At the r²SCAN+rVV10 with HSE06 band edges level, a C dopant on a Bi site in SrMg2Bi2 in P-3m1 shows an acceptor level (0/−) above E_v of 0.02 eV and an acceptor level (0/−) below E_c of 1.10 eV.

At the r²SCAN with HSE06 band edges level, a Hf vacancy defect in Hf2RhIrAs2 in Pm (site 1a: 0 0 0) shows a donor level (+/0) above E_v of 0.33 eV, a donor level (+/0) below E_c of 0.23 eV, an acceptor level (0/−) above E_v of 0.47 eV and an acceptor level (0/−) below E_c of 0.10 eV.

According to DFT-HSE06, an As dopant on a Ta site in amorphous Ta–O (28.6 at.% Ta and 71.4 at.% O) (averaged over sites) (remark: this method failed its lab check; a learned potential made the glass) has a donor level (+/0) above E_v of 0.98 eV, a donor level (+/0) below E_c of 3.90 eV, an acceptor level (0/−) above E_v of 3.77 eV, an acceptor level (0/−) below E_c of 1.11 eV, a double acceptor level (−/2−) above E_v of 2.14 eV and a double acceptor level (−/2−) below E_c of 2.75 eV.

At the r²SCAN with HSE06 band edges level, an O vacancy defect in RbSmO2 in R-3m (remark: further charges may be stable; 4f levels left out) shows a double donor level (2+/+) above E_v of 2.69 eV, a double donor level (2+/+) below E_c of 2.24 eV, a donor level (+/0) above E_v of 4.22 eV and a donor level (+/0) below E_c of 0.71 eV.

At the DFT-r2SCAN level, an Au interstitial defect in amorphous Al–O (40 at.% Al and 60 at.% O) (averaged over sites) (remark: the same calculation in HSE06 failed its lab check; a learned potential made the glass) shows a triple donor level (3+/2+) above E_v of 0.11 eV, a double donor level (2+/+) above E_v of 0.07 eV, a donor level (+/0) above E_v of 2.55 eV, an acceptor level (0/−) above E_v of 2.20 eV, a transition level (3+/+) above E_v of 0.09 eV and a transition level (+/−) above E_v of 2.38 eV.

At the DFT-HSE06 level, a Br dopant on a S site in molybdenite (MoS2) in P6_3/mmc shows a donor level (+/0) above E_v of 0.91 eV and a donor level (+/0) below E_c of 0.54 eV.

At the DFT-HSE06 level, a F dopant on a S site in BaS3 in P-42_1m (4e site (0.18, 0.68, 0.48)) shows a donor level (+/0) above E_v of 0.32 eV, a donor level (+/0) below E_c of 2.16 eV, an acceptor level (0/−) above E_v of 0.75 eV and an acceptor level (0/−) below E_c of 1.72 eV.

According to DFT-r2SCAN, O on As's site in zinc-blende GaAs in F-43m (remark: the host may rearrange around O_As(-1)) has a transition level (+/−) above E_v of 0.73 eV.

At the DD-RSH-CAM level, an Ag dopant on a Hf site in monoclinic HfO2 shows a triple acceptor level (2−/3−) above E_v of 3.37 eV and a triple acceptor level (2−/3−) below E_c of 3.50 eV.

At the DD-RSH-CAM level, an O vacancy defect in 3R-CuScO2 shows a double donor level (2+/+) above E_v of 1.02 eV, a double donor level (2+/+) below E_c of 3.59 eV, a donor level (+/0) above E_v of 1.69 eV and a donor level (+/0) below E_c of 2.92 eV.

At the DD-RSH-CAM level, a Ge dopant on a P site in MgP2 in P4_32_12 (8b site (0.2, 0.72, 0.44)) shows a donor level (+/0) above E_v of 0.60 eV, a donor level (+/0) below E_c of 1.82 eV, an acceptor level (0/−) above E_v of 1.35 eV and an acceptor level (0/−) below E_c of 1.07 eV.

At the DFT-r2SCAN level, the complex formed by a Sr dopant on a La site and a Zr dopant on a La site in hexagonal La2O3 (remark: the host may rearrange around Sr_La–Zr_La(+1)) shows a donor level (+/0) above E_v of 0.10 eV.

According to DFT-HSE06, Se on Cd's site in CdZnSe2 in Cm (site 2a at 0 0 0) (remark: further charges may be stable) has a double donor level (2+/+) above E_v of 0.08 eV, a double donor level (2+/+) below E_c of 1.77 eV, a donor level (+/0) above E_v of 0.45 eV, a donor level (+/0) below E_c of 1.40 eV, a transition level (0/2−) above E_v of 1.75 eV and a transition level (0/2−) below E_c of 0.10 eV.

According to r²SCAN with HSE06 band edges, antisite Ge on the Cu sublattice in wurtzite-stannite Cu2CdGeSe4 has a double donor level (2+/+) above E_v of 0.07 eV, a double donor level (2+/+) below E_c of 0.87 eV, a donor level (+/0) above E_v of 0.93 eV and a donor level (+/0) below E_c of 0.01 eV.

At the r²SCAN+rVV10 with HSE06 band edges level, a F dopant on a Se site in ordered CdTe0.25Se0.5S0.25 in I-42m (remark: further charges may be stable) shows a transition level (+/−) above E_v of 1.49 eV and a transition level (+/−) below E_c of 0.07 eV.

At the DD-RSH-CAM level, Mg on Ga's site in alpha-Ga2O3 in R-3c shows a donor level (+/0) above E_v of 1.72 eV, a donor level (+/0) below E_c of 4.16 eV, an acceptor level (0/−) above E_v of 1.81 eV and an acceptor level (0/−) below E_c of 4.07 eV. As measured, Ga2O3 (β, C2/m) has a defect level above the valence band of 1.1 eV (single crystal, for Mg, acceptor (0/-), level assumed equal to activation energy, resistivity activation energy) and a defect level above the valence band of 1.05 eV (for Mg, acceptor, peak specific to Mg doping, approximate, PICTS).

According to r²SCAN with HSE06 band edges, a Co dopant on a Mg site in Cu2MgSiSe3S in Cm has an acceptor level (0/−) above E_v of 1.52 eV and an acceptor level (0/−) below E_c of 0.70 eV.

At the DD-RSH-CAM level, an Al dopant on a Si site in 21R-SiC (site 3a: 0 0 0.24) (remark: further charges may be stable) shows an acceptor level (0/−) above E_v of 0.67 eV and an acceptor level (0/−) below E_c of 2.29 eV. Experimentally, SiC (4H, P63mc) has a defect level above the valence band of 0.23 eV (for Al, acceptor). Experimentally, SiC (phase not stated) has a defect level above the valence band of 216 meV, or 0.216 eV (for Al, acceptor).

According to r²SCAN with HSE06 band edges, a Cu dopant on a Mg site in Cs4Mg3H10 in Cmce (site 4a: 0 0 0) (remark: further charges may be stable) has a triple donor level (3+/2+) above E_v of 0.54 eV, a triple donor level (3+/2+) below E_c of 3.73 eV, a double donor level (2+/+) above E_v of 0.64 eV, a double donor level (2+/+) below E_c of 3.63 eV, a transition level (+/−) above E_v of 2.61 eV and a transition level (+/−) below E_c of 1.66 eV.

At the DD-RSH-CAM level, a Ca dopant on a Na site in Na4AgF5 in Immm (site multiplicity 4, Wyckoff letter i, coordinates 0, 0, 0.2) (remark: further charges may be stable) shows a donor level (+/0) above E_v of 6.52 eV and a donor level (+/0) below E_c of 1.18 eV.

At the PBE0 level, the complex formed by a Hf dopant on an Al site and a Ti dopant on an Al site in AlN shows a double donor level (2+/+) above E_v of 3.22 eV, a donor level (+/0) above E_v of 4.53 eV and an acceptor level (0/−) above E_v of 5.42 eV.

According to DD-RSH-CAM, a Sb dopant on a Te site in In2TeO6 in P321 (site 1a: 0 0 0) (remark: further charges may be stable) has an acceptor level (0/−) above E_v of 1.98 eV and an acceptor level (0/−) below E_c of 2.45 eV.

According to DFT-HSE06, an O vacancy defect in Bi25GaO39 in P1 (site 1a: 0.97 0.59 0.1) (remark: further charges may be stable) has a transition level (2+/0) above E_v of 2.75 eV and a transition level (2+/0) below E_c of 0.67 eV.

According to DFT-HSE06, a H interstitial defect in ordered Sn0.5Ge0.5Te in R3m has an acceptor level (0/−) above E_v of 0.00 eV and an acceptor level (0/−) below E_c of 0.28 eV.

According to DFT-HSE06, interstitial Li in MgCN2 in P63/mmc (remark: further charges may be stable) has a donor level (+/0) above E_v of 3.67 eV and a donor level (+/0) below E_c of 1.30 eV.

According to r²SCAN with HSE06 band edges, an O vacancy defect in BaGe4O9 in P321 (Wyckoff position 6g (0.25, 0.51, 0.33)) (remark: further charges may be stable) has a transition level (2+/0) above E_v of 2.83 eV and a transition level (2+/0) below E_c of 2.37 eV.

According to PBE0, the complex formed by an Al dopant on a Hf site and a W dopant on a Hf site in ordered Hf0.5Zr0.5O2 in Pc (long-range-ordered alloy) (remark: some electrons of Al_Hf–W_Hf(-4) may be the host's own; Al_Hf–W_Hf(-4) may not be converged; some electrons of Al_Hf–W_Hf(-5) may be the host's own; Al_Hf–W_Hf(-5) may not be converged) has a transition level (4−/5−) above E_v of 5.67 eV.

At the DFT-HSE06 level, a F dopant on an O site in zircon-type ScVO4 in I4_1/amd (remark: further charges may be stable) shows a donor level (+/0) above E_v of 3.02 eV and a donor level (+/0) below E_c of 1.22 eV.

According to DD-RSH-CAM, a Bi vacancy defect in BaMg2Bi2 in P-3m1 (remark: further charges may be stable) has a double donor level (2+/+) above E_v of 0.07 eV, a double donor level (2+/+) below E_c of 1.17 eV, a donor level (+/0) above E_v of 1.23 eV and a donor level (+/0) below E_c of 0.00 eV.

At the r²SCAN with HSE06 band edges level, a Sb vacancy defect in PbSb2O6-type CaSb2O6 shows an acceptor level (0/−) above E_v of 2.63 eV, an acceptor level (0/−) below E_c of 2.15 eV, a double acceptor level (−/2−) above E_v of 3.31 eV, a double acceptor level (−/2−) below E_c of 1.47 eV, a triple acceptor level (2−/3−) above E_v of 3.68 eV and a triple acceptor level (2−/3−) below E_c of 1.10 eV.

According to r²SCAN+rVV10 with HSE06 band edges, a H interstitial defect in Ca2Bi2Se5 in P-3m1 has a transition level (+/−) above E_v of 1.06 eV and a transition level (+/−) below E_c of 0.38 eV.

At the DFT-HSE06 level, interstitial O in monoclinic WO3 in P2_1/c (remark: further charges may be stable) shows a transition level (2+/0) above E_v of 1.69 eV, a transition level (2+/0) below E_c of 1.22 eV, a transition level (0/2−) above E_v of 2.67 eV and a transition level (0/2−) below E_c of 0.23 eV.